First-principles data

crystal & space group & system & theory & theoretical energy band gap [eV] \\
\hline
GaAl5SbAs5 & P3m1, #156 & -4.5% isotropic strain within the (0001) plane & hybrid DFT (HSE06) & 0.54 \\